DFT results

Crystal  Symmetry  Method  Result
SrB2C2  I4/mcm  GW (G0W0@r²SCAN)  calculated band gap 0.9 eV
CeY3Pa4C8  R-3m  HSE06 hybrid DFT  density 8.97 g/cm³; energy above competing phases 20 meV/atom
NiCrVO5  C2/c  r2SCAN meta-GGA  magnetic moment 0.0 μB per atom
MnCu12Ga3  P4/mmm  r2SCAN meta-GGA  magnetic moment 0.0 μB per atom